Calculated properties

## Nb2V4O9 (Pbcn)
r2SCAN+U with independent particles and r2SCAN+U's gap results
polarization anisotropy of the absorption onset: 0.05 eV
independent-particle electronic dielectric constant: 8.25
α at λ = 589 nm: 33.97 per μm
maximum theoretical power conversion efficiency (PCE) of a solar absorber layer 30 nm thick: 19.9 %

## Rb2Te2 (Pbam)
r2SCAN+rVV10 with independent particles and HSE06's gap results
polarization anisotropy of the absorption onset: 1.19 eV
independent-particle electronic dielectric constant: 5.60
maximum theoretical power conversion efficiency (PCE) of a solar absorber layer 500 nm thick: 17.8 %
α at λ = 589 nm: 9.85 per μm